Simulation summary

Al1 Cu2 Sc4 Zn1 (R-3m) was studied in r2SCAN+rVV10, where its unit cell volume (hexagonal axes, 24 atoms) equals 429.2 Å³ and its volume per atom equals 17.88 Å³.

Ir2MoO6 (P312) was studied in r²SCAN, where its unit cell volume (9 atoms) equals 95.67 Å³.

Na1 Se2 Tl1 (I-42d) was studied in r2SCAN+rVV10, where its unit cell volume (16 atoms) equals 492.5 Å³.

Within PET-MAD-S 1.6 (machine-learned potential), Ag1 Au1 Cs2 S2 (Pmma) is found to have a unit cell volume of 351.3 Å³, a number of formula units Z of 2 and a volume per atom of 29.28 Å³.

Ge2 Ir2 Ta1 V1 (Pm) was studied in r²SCAN, where its unit cell volume equals 409.7 Å³ and its number of formula units Z equals 4.

Au1 F6 K2 Mn1 (Fm-3m) was studied in PBEsol, where its unit cell volume (Z = 4) equals 630.3 Å³ and its volume per atom equals 15.76 Å³.

Within r²SCAN, Fe12 Nd2 P7 (P-6) is found to have a unit cell volume of 277.0 Å³ and a number of atoms in the cell of 21.

NaCdPbSb (F-43m) was studied in MACE-MPA-0 (machine-learned potential), where its unit cell volume equals 458.9 Å³, its number of formula units Z equals 4 and its volume per atom equals 28.68 Å³.

Ge1 Si5 Ta3 (C2) was studied in r²SCAN, where its unit cell volume equals 264.1 Å³ and its number of atoms in the cell equals 18.

Within r2SCAN+rVV10, F2 Mo1 O4 Re1 (P4/mmm) is found to have a unit cell volume of 112.9 Å³ and a number of formula units Z of 1.

As2 In5 P2 Sb1 (Cm) was studied in HSE06, where its unit cell volume equals 569.8 Å³, its number of atoms in the cell equals 20 and its volume per atom equals 28.49 Å³.

N1 Os1 P1 U1 (P4/nmm) was studied in r²SCAN, where its unit cell volume (Z = 2) equals 124.2 Å³ and its volume per atom equals 15.52 Å³.

zirconium ditelluride (ZrTe2) (R-3m) was studied in HSE06+D3(BJ), where its unit cell volume (hexagonal axes, Z = 9) equals 763.3 Å³.

Al1 Ni4 Pt3 (Pmm2) was studied in HSE06 (remark: doubtful), where its unit cell volume equals 106.5 Å³ and its number of atoms in the cell equals 8.

Within HSE06, Mn3FeB3C (Pm) (remark: doubtful: it relaxed to a cell whose proportions differ from the given one's by over 8%) is found to have a unit cell volume of 71.62 Å³ and a number of formula units Z of 1.

Within PBEsol, NiCu2Zn3 (P4/mmm) is found to have a unit cell volume (6 atoms) of 72.23 Å³.

Within PBEsol, Mg1 S6 Sb2 Ti1 (R3) is found to have a unit cell volume (hexagonal axes) of 646.0 Å³ and a number of formula units Z of 3.

Within r²SCAN, Ir1 La1 N1 Si1 (P4/nmm) is found to have a unit cell volume of 133.0 Å³ and a number of formula units Z of 2.

Mn11 Re1 Y1 (Imm2) was studied in PBE, where its unit cell volume (Z = 2) equals 330.7 Å³ and its volume per atom equals 12.72 Å³.

Within PBE+U, Ag1 Ge2 O6 V1 (C2/c) is found to have a unit cell volume (40 atoms) of 502.8 Å³.

Cr1 Se8 V3 (R-3m) was studied in rVV10, where its unit cell volume (hexagonal axes) equals 757.6 Å³, its number of atoms in the cell equals 36 and its volume per atom equals 21.05 Å³.

Within PET-OMAD-S (machine-learned potential), Pb7Se5Te2 (R3m) is found to have a unit cell volume (hexagonal axes) of 1611 Å³ and a number of atoms in the cell of 42.

Mg1 Se2 Zn1 (P4/mmm) was studied in PET-OMat-S (machine-learned potential), where its unit cell volume equals 80.68 Å³, its number of formula units Z equals 1 and its volume per atom equals 20.17 Å³.

Within PBEsol, Cd1 Cu4 Ge2 S4 Te4 Zn1 (P1) is found to have a unit cell volume of 363.6 Å³ and a number of formula units Z of 1.

Within BLYP, L12 YPt3 is found to have a unit cell volume (4 atoms) of 74.44 Å³ and a volume per atom of 18.61 Å³.

Cd1 Hg1 Mg3 Se1 Te4 (Cm) was studied in PBEsol, where its unit cell volume equals 646.8 Å³ and its number of formula units Z equals 2.

La1 Rh1 Ru1 (Imma) was studied in HSE06, where its unit cell volume (12 atoms) equals 224.2 Å³ and its volume per atom equals 18.68 Å³.

RhIrPt (Pmmn) was studied in r²SCAN, where its unit cell volume (6 atoms) equals 86.34 Å³ and its volume per atom equals 14.39 Å³.

Within PBE+D3(BJ), La2O3 (P-3m1) is found to have a unit cell volume of 81.79 Å³ and a number of atoms in the cell of 5.

Within r²SCAN, Cs4 O4 Sn1 (C2/m) is found to have a unit cell volume of 468.5 Å³ and a number of atoms in the cell of 18.

Mo2 Se6 Ti1 (C2/m) was studied in rVV10, where its unit cell volume equals 393.0 Å³, its number of formula units Z equals 2 and its volume per atom equals 21.83 Å³.

AuCu2Br3 (P3m1) was studied in PBEsol, where its unit cell volume (12 atoms) equals 282.5 Å³.